* a-C-Si-H-O (24 at.% Si, 19 at.% H and 5 at.% O, balance C, 2.405 g/cm3): r²SCAN+rVV10 (remark: a learned potential made the glass) minimum thermal conductivity κ_min at 300 K from the Cahill model 1.7 W/m-K, Cahill-Pohl minimum thermal conductivity at high temperature 2.5 W/m-K, longitudinal wave velocity 9.47 km s⁻¹, transverse sound speed c_T 5.59 km s⁻¹
* amorphous aluminum silicon calcium oxide (Al0.57Si0.36Ca0.07O1.645): r²SCAN+rVV10 (remark: a learned potential made the glass) minimum thermal conductivity κ_min at 300 K from the Cahill model 1.2 W/m-K, Cahill-Pohl minimum thermal conductivity at high temperature 1.4 W/m-K, longitudinal wave velocity 6.65 km s⁻¹, transverse sound speed c_T 3.74 km s⁻¹
* a-Se-As-Ge (17 at.% As and 16 at.% Ge, balance Se): r²SCAN+rVV10 (remark: a learned potential made the glass; its conductivities tend to be high) minimum thermal conductivity κ_min at 300 K from the Cahill model 0.25 W/m-K, Cahill-Pohl minimum thermal conductivity at high temperature 0.25 W/m-K, longitudinal wave velocity 2.12 km s⁻¹, transverse sound speed c_T 1.12 km s⁻¹
* a-SiYON (26.9 at.% Si, 11.5 at.% Y, 42.5 at.% O and 19.1 at.% N): r²SCAN+rVV10 (remark: a learned potential made the glass) minimum thermal conductivity κ_min at 300 K from the Cahill model 1.2 W/m-K, Cahill-Pohl minimum thermal conductivity at high temperature 1.4 W/m-K, longitudinal wave velocity 6.52 km s⁻¹, transverse sound speed c_T 3.57 km s⁻¹
* amorphous aluminum silicon titanium oxide (Al0.7Si0.22Ti0.08O1.65): r²SCAN+rVV10 (remark: a learned potential made the glass) minimum thermal conductivity κ_min at 300 K from the Cahill model 1.3 W/m-K, Cahill-Pohl minimum thermal conductivity at high temperature 1.7 W/m-K, longitudinal wave velocity 7.24 km s⁻¹, transverse sound speed c_T 4.03 km s⁻¹
* amorphous As36Ga28Se36: r²SCAN+rVV10 (remark: a learned potential made the glass; its conductivities tend to be high) minimum thermal conductivity κ_min at 300 K from the Cahill model 0.42 W/m-K, Cahill-Pohl minimum thermal conductivity at high temperature 0.43 W/m-K, longitudinal wave velocity 3.18 km s⁻¹, transverse sound speed c_T 1.79 km s⁻¹
* a-Ge-S-Sn (35 at.% S and 15 at.% Sn, balance Ge): r²SCAN+rVV10 (remark: a learned potential made the glass; its conductivities tend to be high) minimum thermal conductivity κ_min at 300 K from the Cahill model 0.51 W/m-K, Cahill-Pohl minimum thermal conductivity at high temperature 0.53 W/m-K, longitudinal wave velocity 3.74 km s⁻¹, transverse sound speed c_T 2.07 km s⁻¹
* amorphous tin zinc gallium oxide (Sn0.41Zn0.34Ga0.25O1.535): r²SCAN+rVV10 (remark: a learned potential made the glass) minimum thermal conductivity κ_min at 300 K from the Cahill model 0.99 W/m-K, Cahill-Pohl minimum thermal conductivity at high temperature 1.1 W/m-K, longitudinal wave velocity 5.25 km s⁻¹, transverse sound speed c_T 2.69 km s⁻¹
* a-SiYZrON (20.1 at.% Si, 9.1 at.% Y, 8.7 at.% Zr, 43.4 at.% O and 18.6 at.% N): r²SCAN+rVV10 (remark: a learned potential made the glass) minimum thermal conductivity κ_min at 300 K from the Cahill model 1.1 W/m-K, Cahill-Pohl minimum thermal conductivity at high temperature 1.3 W/m-K, longitudinal wave velocity 6.14 km s⁻¹, transverse sound speed c_T 3.39 km s⁻¹
* a-Te-Ge-As (35 at.% Ge and 17 at.% As, balance Te): r²SCAN+rVV10 (remark: a learned potential made the glass; its conductivities tend to be high) minimum thermal conductivity κ_min at 300 K from the Cahill model 0.29 W/m-K, Cahill-Pohl minimum thermal conductivity at high temperature 0.29 W/m-K, longitudinal wave velocity 2.46 km s⁻¹, transverse sound speed c_T 1.37 km s⁻¹
* a-HfScSiON (30.5 at.% Hf, 4.5 at.% Sc, 2.2 at.% Si, 43.9 at.% O and 18.8 at.% N): r²SCAN+rVV10 (remark: a learned potential made the glass) minimum thermal conductivity κ_min at 300 K from the Cahill model 0.90 W/m-K, Cahill-Pohl minimum thermal conductivity at high temperature 1.0 W/m-K, longitudinal wave velocity 4.78 km s⁻¹, transverse sound speed c_T 2.47 km s⁻¹
* amorphous C53Si38H9 at 2.538 g/cm³: r²SCAN+rVV10 (remark: a learned potential made the glass) minimum thermal conductivity κ_min at 300 K from the Cahill model 1.6 W/m-K, Cahill-Pohl minimum thermal conductivity at high temperature 2.5 W/m-K, longitudinal wave velocity 10.1 km s⁻¹, transverse sound speed c_T 6.27 km s⁻¹
* a-Si0.353B0.176N0.471:H (15 at.% H, 2.541 g/cm3): r²SCAN+rVV10 (remark: a learned potential made the glass) minimum thermal conductivity κ_min at 300 K from the Cahill model 1.6 W/m-K, Cahill-Pohl minimum thermal conductivity at high temperature 2.3 W/m-K, longitudinal wave velocity 9.29 km s⁻¹, transverse sound speed c_T 5.31 km s⁻¹
* amorphous tin magnesium gallium oxide (Sn0.71Mg0.22Ga0.07O1.745): r²SCAN+rVV10 (remark: a learned potential made the glass) minimum thermal conductivity κ_min at 300 K from the Cahill model 1.0 W/m-K, Cahill-Pohl minimum thermal conductivity at high temperature 1.2 W/m-K, longitudinal wave velocity 5.61 km s⁻¹, transverse sound speed c_T 2.97 km s⁻¹
* amorphous Si94Y6 oxynitride with 48% N: r²SCAN+rVV10 (remark: a learned potential made the glass) minimum thermal conductivity κ_min at 300 K from the Cahill model 1.4 W/m-K, Cahill-Pohl minimum thermal conductivity at high temperature 1.8 W/m-K, longitudinal wave velocity 8.08 km s⁻¹, transverse sound speed c_T 4.60 km s⁻¹
* a-Se-Ge (37 at.% Ge, balance Se): r²SCAN+rVV10 (remark: a learned potential made the glass; its conductivities tend to be high) minimum thermal conductivity κ_min at 300 K from the Cahill model 0.29 W/m-K, Cahill-Pohl minimum thermal conductivity at high temperature 0.29 W/m-K, longitudinal wave velocity 2.40 km s⁻¹, transverse sound speed c_T 1.31 km s⁻¹
* a-SiAlON (39.7 at.% Si, 3 at.% Al, 4 at.% O and 53.3 at.% N): r²SCAN+rVV10 (remark: a learned potential made the glass) minimum thermal conductivity κ_min at 300 K from the Cahill model 1.6 W/m-K, Cahill-Pohl minimum thermal conductivity at high temperature 2.4 W/m-K, longitudinal wave velocity 10.0 km s⁻¹, transverse sound speed c_T 5.77 km s⁻¹
* amorphous Si73Zr20Ca7 oxynitride with 42% N: r²SCAN+rVV10 (remark: a learned potential made the glass) minimum thermal conductivity κ_min at 300 K from the Cahill model 1.2 W/m-K, Cahill-Pohl minimum thermal conductivity at high temperature 1.5 W/m-K, longitudinal wave velocity 6.84 km s⁻¹, transverse sound speed c_T 3.84 km s⁻¹
* a-Hf-Si-O (cation ratio Hf:Si = 66:34): r²SCAN+rVV10 (remark: a learned potential made the glass) minimum thermal conductivity κ_min at 300 K from the Cahill model 0.87 W/m-K, Cahill-Pohl minimum thermal conductivity at high temperature 0.96 W/m-K, longitudinal wave velocity 4.58 km s⁻¹, transverse sound speed c_T 2.45 km s⁻¹
* a-AlSiON (24.3 at.% Al, 14.2 at.% Si, 54.7 at.% O and 6.8 at.% N): r²SCAN+rVV10 (remark: a learned potential made the glass) minimum thermal conductivity κ_min at 300 K from the Cahill model 1.4 W/m-K, Cahill-Pohl minimum thermal conductivity at high temperature 1.8 W/m-K, longitudinal wave velocity 7.61 km s⁻¹, transverse sound speed c_T 4.27 km s⁻¹
* a-ITO (In:Sn = 51:49): r²SCAN+rVV10 (remark: a learned potential made the glass) minimum thermal conductivity κ_min at 300 K from the Cahill model 0.93 W/m-K, Cahill-Pohl minimum thermal conductivity at high temperature 1.0 W/m-K, longitudinal wave velocity 5.19 km s⁻¹, transverse sound speed c_T 2.58 km s⁻¹
* amorphous indium hafnium oxide (In0.8Hf0.2O1.6): r²SCAN+rVV10 (remark: a learned potential made the glass) minimum thermal conductivity κ_min at 300 K from the Cahill model 0.87 W/m-K, Cahill-Pohl minimum thermal conductivity at high temperature 0.96 W/m-K, longitudinal wave velocity 4.85 km s⁻¹, transverse sound speed c_T 2.43 km s⁻¹
* a-AlSiON (22 at.% Al, 18 at.% Si, 42 at.% O and 18 at.% N): r²SCAN+rVV10 (remark: a learned potential made the glass) minimum thermal conductivity κ_min at 300 K from the Cahill model 1.4 W/m-K, Cahill-Pohl minimum thermal conductivity at high temperature 1.9 W/m-K, longitudinal wave velocity 8.25 km s⁻¹, transverse sound speed c_T 4.66 km s⁻¹
* a-S-Ge (38 at.% Ge, balance S): r²SCAN+rVV10 (remark: a learned potential made the glass; its conductivities tend to be high) minimum thermal conductivity κ_min at 300 K from the Cahill model 0.40 W/m-K, Cahill-Pohl minimum thermal conductivity at high temperature 0.41 W/m-K, longitudinal wave velocity 3.03 km s⁻¹, transverse sound speed c_T 1.73 km s⁻¹
* a-HZO (Hf:Zr = 85:15): r²SCAN+rVV10 (remark: a learned potential made the glass) minimum thermal conductivity κ_min at 300 K from the Cahill model 0.95 W/m-K, Cahill-Pohl minimum thermal conductivity at high temperature 1.1 W/m-K, longitudinal wave velocity 5.00 km s⁻¹, transverse sound speed c_T 2.57 km s⁻¹
* a-Te-Ge-Sb (38 at.% Ge and 22 at.% Sb, balance Te): r²SCAN+rVV10 (remark: a learned potential made the glass; its conductivities tend to be high) minimum thermal conductivity κ_min at 300 K from the Cahill model 0.31 W/m-K, Cahill-Pohl minimum thermal conductivity at high temperature 0.31 W/m-K, longitudinal wave velocity 2.64 km s⁻¹, transverse sound speed c_T 1.47 km s⁻¹
* amorphous gallium indium tin zinc oxide (Ga0.45In0.36Sn0.11Zn0.08O1.515): r²SCAN+rVV10 (remark: a learned potential made the glass) minimum thermal conductivity κ_min at 300 K from the Cahill model 0.97 W/m-K, Cahill-Pohl minimum thermal conductivity at high temperature 1.1 W/m-K, longitudinal wave velocity 5.21 km s⁻¹, transverse sound speed c_T 2.68 km s⁻¹
* amorphous silicon calcium aluminum oxide (Si0.5Ca0.27Al0.23O1.615): r²SCAN+rVV10 (remark: a learned potential made the glass) minimum thermal conductivity κ_min at 300 K from the Cahill model 1.1 W/m-K, Cahill-Pohl minimum thermal conductivity at high temperature 1.2 W/m-K, longitudinal wave velocity 5.96 km s⁻¹, transverse sound speed c_T 3.42 km s⁻¹
* a-S-Te-Sb (43 at.% Te and 7 at.% Sb, balance S): r²SCAN+rVV10 (remark: a learned potential made the glass; its conductivities tend to be high) minimum thermal conductivity κ_min at 300 K from the Cahill model 0.27 W/m-K, Cahill-Pohl minimum thermal conductivity at high temperature 0.28 W/m-K, longitudinal wave velocity 2.33 km s⁻¹, transverse sound speed c_T 1.25 km s⁻¹
* a-Te-Ge-In (23 at.% Ge and 15 at.% In, balance Te): r²SCAN+rVV10 (remark: a learned potential made the glass; its conductivities tend to be high) minimum thermal conductivity κ_min at 300 K from the Cahill model 0.27 W/m-K, Cahill-Pohl minimum thermal conductivity at high temperature 0.27 W/m-K, longitudinal wave velocity 2.41 km s⁻¹, transverse sound speed c_T 1.32 km s⁻¹
* amorphous Ti74Nb20Si6 oxide: r²SCAN+rVV10 (remark: a learned potential made the glass) minimum thermal conductivity κ_min at 300 K from the Cahill model 1.1 W/m-K, Cahill-Pohl minimum thermal conductivity at high temperature 1.3 W/m-K, longitudinal wave velocity 6.06 km s⁻¹, transverse sound speed c_T 3.21 km s⁻¹
* amorphous Al38La31Hf24Zr7 oxide: r²SCAN+rVV10 (remark: a learned potential made the glass) minimum thermal conductivity κ_min at 300 K from the Cahill model 0.95 W/m-K, Cahill-Pohl minimum thermal conductivity at high temperature 1.1 W/m-K, longitudinal wave velocity 5.15 km s⁻¹, transverse sound speed c_T 2.75 km s⁻¹